Fe11O12 [P-1]; r2SCAN+U; distance between the nearest iron and oxygen atoms 1.96 Å
Au2GeSb [Pmmn]; DFT-r2SCAN; distance between the nearest gold and germanium atoms 2.69 Å; distance between the nearest gold and antimony atoms 2.88 Å
AgSnAsSe3 [P21/m]; r2SCAN+rVV10; distance between the nearest arsenic and selenium atoms 2.43 Å; distance between the nearest silver and selenium atoms 2.62 Å; distance between the nearest tin and selenium atoms 2.84 Å
GaAsO3 [Cm]; DFT-r2SCAN; distance between the nearest arsenic and oxygen atoms 1.81 Å; distance between the nearest gallium and oxygen atoms 1.88 Å
C20H13N3S [P-1]; r2SCAN+rVV10; distance between the nearest carbon and hydrogen atoms 1.08 Å; distance between the nearest carbon and nitrogen atoms 1.33 Å; shortest C–C bond length 1.36 Å; distance between the nearest carbon and sulfur atoms 1.73 Å
1T-platinum(IV) sulfide; r2SCAN+rVV10; distance between the nearest platinum and sulfur atoms 2.39 Å
Ag3TcI2F6 [P-1]; DFT-r2SCAN; distance between the nearest technetium and fluorine atoms 1.90 Å; distance between the nearest silver and fluorine atoms 2.49 Å; distance between the nearest silver and iodine atoms 2.71 Å
Fe3RuRh6 [P21/m]; DFT-r2SCAN; distance between the nearest iron and rhodium atoms 2.56 Å; shortest Ru–Ru bond length 2.63 Å
W3FeB4 [Pmm2]; DFT-r2SCAN; shortest B–B bond length 1.84 Å; distance between the nearest iron and boron atoms 2.23 Å; distance between the nearest tungsten and boron atoms 2.28 Å
SrCd4O5 [I4/m]; DFT-r2SCAN; distance between the nearest cadmium and oxygen atoms 2.27 Å; distance between the nearest strontium and oxygen atoms 2.43 Å
Sc6Ag5Au [Cmmm]; DFT-r2SCAN; distance between the nearest scandium and silver atoms 2.92 Å; distance between the nearest scandium and gold atoms 2.93 Å
Sr2PdPt3Sn4 [P-4m2]; DFT-r2SCAN; distance between the nearest platinum and tin atoms 2.66 Å; distance between the nearest palladium and tin atoms 2.67 Å; distance between the nearest strontium and palladium atoms 3.50 Å